Simulation summary

HgAlAsTe in Pmm2, #25 by r²SCANh → unit-cell volume 114.0 Å³, number of atoms in the cell 4
Zn(N3)2 in P21/c by r²SCAN+rVV10 → conventional cell volume (28 atoms) 373.5 Å³, volume per atom 13.34 Å³
Na2CuInP2 in P-4m2 by PET-OMat-S (machine-learned potential) → cell volume V 121.0 Å³, number of atoms in the cell 6
Ga3B2As5 in R3m, #160 by GGA-PBEsol → unit-cell volume (hexagonal axes, 30 atoms) 566.0 Å³
KNaSe in P4/nmm, #129 by r²SCAN+rVV10 → volume of the conventional unit cell 169.7 Å³, number of formula units Z 2
Y2Pd2O7 in Fd-3m by r²SCAN → volume of the conventional unit cell (Z = 8) 1044 Å³, volume per atom 11.86 Å³
CdTiGa2 in P4/mmm, #123 by WC → cell volume V 66.10 Å³, number of formula units Z 1
MnFe2Ni9 in P4/mmm, #123 by GGA-PBE → unit-cell volume (Z = 1) 134.4 Å³